Simulation summary

* Sc₂B (R3̄m): PBEsol unit cell volume (hexagonal axes) 165.0 Å³, number of atoms in the cell 9
* PtAuBi₂ (P3̄m1): HSE06 cell volume 97.40 Å³, number of atoms in the cell 4
* Cu₂MgSiTe₄ (Pmn2₁): r2SCAN+rVV10 conventional cell volume (Z = 2) 438.6 Å³
* Th2Sb2AsS (Pmma): r2SCAN+rVV10 volume of the conventional unit cell (12 atoms) 308.4 Å³